Calculated properties

tungstenite (WS₂) (No. 194), Clᵢ, in the growth that favours it most / r2SCAN+rVV10 with HSE06 band edges / formation energy for EF in the middle of the band gap: 3.76 eV
ZnGa₂SiAs₄ (No. 121), Li_Zn, in the growth that favours it most / r2SCAN with HSE06 band edges / formation energy for EF in the middle of the band gap: 0.10 eV